compound & space group & method & convex hull distance ΔE$_{hull}$ [meV/atom] & cohesion energy [eV atom⁻¹] & DOS(E$_{F}$) [per eV per atom] & unrenormalised electronic heat capacity coefficient [mJ/(mol K²)] & calculated density [g cm⁻³] & formation energy per atom including spin-orbit coupling [eV atom⁻¹] \\
\hline
Ca2CuSn6 & Amm2 & DFT (r2SCAN) & 39 & 3.40 & 0.34 & 7.20 & 5.97 & -0.329 \\